DFT results

non-crystalline Fe₆₂P₁₇Co₁₄Ni₇ was studied in r2SCAN meta-GGA (remark: a learned potential made the glass; some cells are partly ordered), where its lattice vibrational entropy at 300 K equals 3.50 k_B per atom and its E_ZPE equals 38.7 meV per atom.